* cubic AlP(110)/cubic Cu3NbS4(110) junction: r²SCAN+rVV10 with HSE06 band edges valence offset (film less substrate) 0.412 eV, conduction offset (film less substrate) 0.0991 eV
* hexagonal CdSe(10-10)/orthorhombic Al2TiO5(011) junction: r²SCAN+rVV10 with HSE06 band edges valence offset (film less substrate) 1.96 eV, conduction offset (film less substrate) -1.30 eV
* orthorhombic RbO(011)/cubic Si(100) junction, lattice match 2: r²SCAN+rVV10 with HSE06 band edges valence offset (film less substrate) -0.372 eV, conduction offset (film less substrate) 2.01 eV
* P-4m2 InGaAs2(100) [zincblende (110)] on I-42d CuInSe2(110): r²SCAN+rVV10 (remark: not checked against measurements) valence offset (film less substrate) -0.05 eV, conduction offset (film less substrate) 0.17 eV
* cubic Dy2O3(110)/tetragonal InGaAs2(112) [zincblende (110)] junction: r²SCAN+rVV10 with HSE06 band edges (remark: 4f levels left out) valence offset (film less substrate) -2.57 eV, conduction offset (film less substrate) 2.37 eV
* cubic ZnS(110)/orthorhombic GdScO3(100) junction: r²SCAN+rVV10 with HSE06 band edges (remark: 4f levels left out) valence offset (film less substrate) 1.61 eV, conduction offset (film less substrate) -1.26 eV
* monoclinic SrBiO3(011)/orthorhombic BiNbO4(010) junction: r²SCAN+rVV10 with HSE06 band edges valence offset (film less substrate) 1.49 eV, conduction offset (film less substrate) -1.56 eV
* cubic Ca2Ta2O7(110)/monoclinic HfS3(001) junction: r²SCAN+rVV10 with HSE06 band edges valence offset (film less substrate) 0.657 eV, conduction offset (film less substrate) 2.43 eV